We ran HSE06 + spin-orbit coupling on rhombohedral Bi2Se3 [R-3m] and found that its Seebeck coefficient S (undoped, DOS scattering, 300 K) is -119 μV/K, its Seebeck coefficient S (undoped, DOS scattering, 600 K) is -106 μV/K and its Seebeck coefficient S (undoped, DOS scattering, 900 K) is -88 μV/K.
When Ag2 Se1 Te2 [C2/m, no. 12] is calculated with AM05 (remark: doubtful: it includes the strain energy of another functional's geometry), the formation energy per atom is 0.04 eV/atom.
We ran r2SCAN on Al5 Pd4 Ti1 [P4/mmm, no. 123] and found that its calculated band-gap energy is 0.00 eV.
When an O vacancy defect (Vac_O) in lutetium gallium garnet [Ia-3d, no. 230] (under the most favorable growth conditions for the defect) is calculated with r2SCAN with HSE06 band edges (remark: further charges may be stable), the formation energy at the VBM for charge state +2 is -4.34 eV, the formation energy at the VBM for charge state +1 is -1.65 eV and the formation energy at the VBM for charge state 0 is 1.26 eV.